Calculated properties

PtSnO₄ (space group I4/m) by r2SCAN -> magnetic moment per formula unit 0.00 μB
L10 NiPt (space group P4/mmm) by LDA -> total spin moment per formula unit 0.92 μB